Calculated properties

When Ce2N2Te [I4/mmm, #139] is calculated with r²SCAN, the conventional cell volume (10 atoms) is 204.5 Å³ and the volume per atom is 20.45 Å³.

When tetragonal TlInTe2 [I4/mcm] is calculated with HSE06, the unit-cell volume (Z = 4) is 544.2 Å³.